Crystal	Symmetry	Method	Remark	Result
AlAgSe2	R-3m	PET-MAD-S 1.6 (machine-learned potential)	-	unit cell volume (hexagonal axes) 278.7 Å³; number of formula units Z 3; volume per atom 23.22 Å³
ordered Rb2NaAs0.5P0.5	P-6m2	PET-OMat-S+D3(BJ) (machine-learned potential)	-	unit cell volume 271.9 Å³; number of atoms in the cell 8
Co2NbB2	Fmmm	PET-OMat-S (machine-learned potential)	-	unit cell volume (20 atoms) 194.3 Å³
OsTe2	Pnnm	r2SCAN+rVV10	-	unit cell volume (Z = 2) 137.9 Å³
AgK2AsSeS3	Cm	r2SCAN	-	unit cell volume (16 atoms) 436.6 Å³
HTaO3	R-3	PET-MAD-S 1.6+D3(BJ) (machine-learned potential)	doubtful: it relaxed to a cell whose proportions differ from the given one's by over 8%	unit cell volume (hexagonal axes, 30 atoms) 308.1 Å³
alpha-Bi2O2(SeO3)	Aem2	revPBE+D3	-	unit cell volume 1029 Å³; number of formula units Z 8
wolframite WNiO4	-	PBE	-	unit cell volume (12 atoms) 130.9 Å³; volume per atom 10.91 Å³
BaSiTeO6	P-6c2	r2SCAN	-	unit cell volume 250.6 Å³; number of atoms in the cell 18; volume per atom 13.92 Å³
NbC	P-6m2	PET-OMat-S (machine-learned potential)	-	unit cell volume (2 atoms) 23.51 Å³
SnHg4S5	P3m1	PET-OMAD-S (machine-learned potential)	-	unit cell volume 531.2 Å³; number of formula units Z 2; volume per atom 26.56 Å³
Tl3PbAl7S13	R3c	r2SCAN	-	unit cell volume (hexagonal axes, Z = 6) 3924 Å³; volume per atom 27.25 Å³
PtOsSc2	Fm-3m	r2SCAN	-	unit cell volume (16 atoms) 269.9 Å³
TiO2(B)	C2/m	GFN1-xTB (tight binding)	-	unit cell volume (Z = 8) 253.8 Å³
HgAg2GeSe2Te2	C2	HSE06	-	unit cell volume (16 atoms) 473.4 Å³
antifluorite Mg2Ge	-	WC	-	unit cell volume 258.9 Å³; number of formula units Z 4
demicheleite-(I) (BiSI)	Pnma	r2SCAN	-	unit cell volume 393.0 Å³; number of formula units Z 4
Mg2SnSe4	Pnma	r2SCAN+rVV10	-	unit cell volume (28 atoms) 698.9 Å³
ReSTe	P63mc	PBE+D3(BJ)	-	unit cell volume (Z = 2) 118.0 Å³
Mg2Rh3In2	R-3m	r2SCAN	-	unit cell volume (hexagonal axes) 369.6 Å³; number of atoms in the cell 21
NaGeSb	R3m	SevenNet-l3i5+D3(BJ) (machine-learned potential)	doubtful: it relaxed to a cell whose proportions differ from the given one's by over 8%	unit cell volume (hexagonal axes) 242.1 Å³; number of formula units Z 3; volume per atom 26.90 Å³
Al2Ga3N2P3	Cm	PBEsol	-	unit cell volume (Z = 2) 319.5 Å³
B4CN4	Cm	r2SCAN+rVV10	-	unit cell volume 951.5 Å³; number of formula units Z 12
ordered W0.5Mo1.5Nb	P4/mmm	r2SCAN	-	unit cell volume 98.26 Å³; number of atoms in the cell 6
MnPO4	Cmcm	r2SCAN	-	unit cell volume (24 atoms) 258.7 Å³; volume per atom 10.78 Å³
W2V2O11	Cmm2	r2SCAN+U	-	unit cell volume 394.2 Å³; number of formula units Z 2
CoHF3	P21/c	r2SCAN+rVV10	-	unit cell volume (20 atoms) 204.8 Å³
wurtzite InAs	P63mc	HSE06+D3	-	unit cell volume (Z = 2) 109.3 Å³
ScOF	Pmmn	HSE06+D3	-	unit cell volume 71.76 Å³; number of atoms in the cell 6
SrCaS2	P4/mmm	r2SCAN+rVV10	-	unit cell volume 100.6 Å³; number of formula units Z 1; volume per atom 25.15 Å³
CoCuOSe	R3m	PBEsol	-	unit cell volume (hexagonal axes) 165.4 Å³; number of formula units Z 3
ordered Sn0.4Ge0.6	R3m	GFN1-xTB (tight binding)	-	unit cell volume (hexagonal axes) 826.0 Å³; number of atoms in the cell 30